Computed values

TASK predicts that Fe₃GaCd₂ [P4/mmm, tetragonal] has an average DOS within approximately ±0.2 eV of the Fermi level of 0.419 states/eV per atom, a spin polarization P close to the Fermi level of -45.86 % and a largest on-site spin moment of 3.062 μB.